| Compound | Symmetry | Case | Theory | Remark | Result |
|---|---|---|---|---|---|
| tetragonal K₂MgSe₄Si | #121 | - | r2SCAN+rVV10 | - | enthalpy of formation -1.2 eV/atom |
| cubic Al₂AuPd | #225 | - | r²SCAN | - | density ρ 9.87 g/cm3; decomposition energy (negative if stable) 83 meV per atom; atomization energy per atom 4.27 eV/atom; density of states at the Fermi level 0.20 per eV per atom |
| Tl2CeSmS4 | P2/m | - | HSE06 | 4f levels left out | calculated direct band gap 2.46 eV |
| monoclinic Cl₆CuTe | #5 | - | HSE06 | - | calculated bandgap 2.1 eV |
| rhombohedral CNb₂Sb | #166 | - | PET-OMat-S (machine-learned potential) | - | lowest zone-centre optic mode frequency (negative when imaginary) 91.52 cm⁻¹ |
| monoclinic Al₃As₇Ga₂In₂ | #8 | Sb dopant on an As site (site 3 of 4), 1 in 14 | r²SCAN | - | a-axis length 7.121 Å; cell length b 28.93 Å; cell parameter along the c axis 4.116 Å; avg. dopant–NN distance (4 neighbors) 2.684 Å; change in average atomic volume 1.784 % |
| triclinic CO₅Te | #2 | - | r2SCAN+rVV10 | - | density ρ 4.22 g/cm3; decomposition energy (negative if stable) 41 meV per atom; atomization energy per atom 4.63 eV/atom |
| MgCoIn4 | Pmma | - | r²SCAN | - | mean atomic volume 21 A^3/atom |
| cubic ErHOSe | #198 | - | r2SCAN+rVV10 | 4f moments left out | magnetization M 0.0 μB/atom |
| EuCl2F | C2/c | - | r²SCAN | - | occupation n_5d per Eu atom 1.1; normalized first moment of the occupied Eu 5d projected density of states about the VBM -2.62 eV; occupation n_4f per Eu atom 6.2; normalized first moment of the occupied Eu 4f projected density of states about the VBM -1.17 eV; occupation n_3p per Cl atom 5.4; normalized first moment of the occupied Cl 3p projected density of states about the VBM -1.42 eV |
| CuTcI6 | C2/m | - | r2SCAN+rVV10 | - | enthalpy of formation -0.1 eV/atom |
| monoclinic In₆PSb₅ | #8 | neutral In vacancy (site 5 of 6), 36-atom cell, from the pure elements | PET-OMat-S (machine-learned potential) | - | energy of formation 2.1 eV |
| cubic As₃LaSr₃ | #198 | - | r2SCAN+rVV10 | - | modulus of rigidity (G) 28.4 GPa; elastic modulus 70.4 GPa; transverse contraction ratio 0.24; density ρ 5.06 g/cm3; bulk modulus of elasticity 45.5 GPa; elastic anisotropy (universal index) 0.32 |
| rhombohedral GeNTi₂ | #166 | - | PBEsol | - | average Fermi velocity 4.107 10⁵ m/s; Voigt–Reuss–Hill shear modulus 54.20 GPa; polycrystalline Young's modulus (Hill) 147.3 GPa; elastic stiffness constant C11 251.5 GPa; elastic stiffness constant C12 138.7 GPa; elastic stiffness constant C13 121.4 GPa |
| monoclinic Mg₂NbNi₃Sb₃ | #9 | - | r2SCAN shifted to the HSE06 gap | - | calculated absorption threshold measured from the band-gap energy 0.44 eV; direct absorption edge (α = 10 μm⁻¹) 1.22 eV; direct-transition absorption coefficient α(589 nm) 46 per μm; ideal solar conversion efficiency of a 0.5 micron thick PV cell without phonon-assisted absorption 17.3 % |
| orthorhombic As₄HfSc₃ | #65 | - | r²SCAN | - | Sc 3d PDOS at EF (states/eV/Sc atom) 0.31; Hf 5d PDOS at EF (states/eV/Hf atom) 0.45; As 4s PDOS at EF (states/eV/As atom) 0.003; As 4p PDOS at EF (states/eV/As atom) 0.071 |